First-principles data

wurtzite-derived Zn₃MoN₄
functional: derived from a search for surface states (r2SCAN)
remark: may differ on a face or cut of like energy
share of the crystal's semilocal gap that the face keeps: 91 %

SrZr₂O₅ (Pnma)
functional: derived from a search for surface states (r2SCAN)
remark: may differ on a face or cut of like energy
share of the crystal's semilocal gap that the face keeps: 88 %

ZnAlAsS (R3m)
functional: derived from a search for surface states (r2SCAN)
share of the crystal's semilocal gap that the face keeps: 100 %